{"compound": "hexagonal CdF2", "space_group": "P-62m", "method": "HSE06 hybrid DFT", "net moment m per formula unit [μB]": 0.00}
{"compound": "BaRhSbO6", "space_group": "P312", "method": "DFT-LDA", "remark": "other calculations of this phase find no net moment", "net magnetic moment [μB/formula unit]": 2.00}
{"compound": "orthorhombic PdCo5Ge3", "space_group": "Amm2", "method": "r2SCAN meta-GGA", "remark": "another spin order may be lower", "net magnetic moment [μB/formula unit]": 5.52}
{"compound": "monoclinic OsFe2Mn2F15", "space_group": "Cc", "method": "r²SCAN+U", "remark": "the magnetic order is undecided", "magnetic moment [μB per formula unit]": 0.00}
{"compound": "cubic NpCs2Cl6", "space_group": "Fm-3m", "method": "MS-PBEl", "remark": "another spin order may be lower", "total spin moment [μB per formula unit]": 3.00}
{"compound": "monoclinic Co2C3N6", "space_group": "C2/m", "method": "r²SCAN+rVV10", "total spin moment [μB per formula unit]": 0.00}
{"compound": "hexagonal Al3RuSc2", "space_group": "P63/mmc", "method": "r2SCAN meta-GGA", "remark": "the magnetic order is undecided", "total spin moment [μB/formula unit]": 0.46}
{"compound": "tetragonal Al2BeRh2", "space_group": "P4/nmm", "method": "r2SCAN meta-GGA", "total spin moment [μB per formula unit]": 0.00}
{"compound": "AlB2-type TaB2", "space_group": "P6/mmm", "method": "DFT (PBEsol)", "total magnetic moment [μB per formula unit]": 0.00}
{"compound": "tetragonal WBaO4", "space_group": "P4/nbm", "method": "HSE06 hybrid DFT", "magnetic moment per formula unit [μB]": 0.00}
{"compound": "ZrCr4N5", "space_group": "R-3m", "method": "DFT (PBE)", "remark": "other calculations of this phase find no net moment", "magnetic moment per formula unit [μB]": 10.25}
{"compound": "trigonal TiAl2PbO6", "space_group": "P-3m1", "method": "LAK", "net moment m per formula unit [μB]": 0.24}
{"compound": "tetragonal ZrSiS", "space_group": "P4/nmm", "method": "r²SCAN+rVV10", "net magnetic moment [μB per formula unit]": 0.00}
{"compound": "trigonal ReHgCl6", "space_group": "P3112", "method": "r²SCAN+rVV10", "net magnetic moment [μB per formula unit]": 0.00}
{"compound": "CaZnFe4O8", "space_group": "R3m", "method": "DFT-LDA", "total magnetic moment [μB per formula unit]": 8.00}
{"compound": "CuPN2", "space_group": "I-42d", "method": "r²SCAN+rVV10", "total spin moment [μB/formula unit]": 0.00}